DFT results

| Compound | Space group | Theory | Electronic DOS in a window of about ±0.2 eV centered on the Fermi energy [states/eV per atom] | ⟨vF⟩ [10⁵ m/s] |
|---|---|---|---|---|
| Y2PtTe | R3m | hybrid DFT (HSE06) | 0.239 | 4.735 |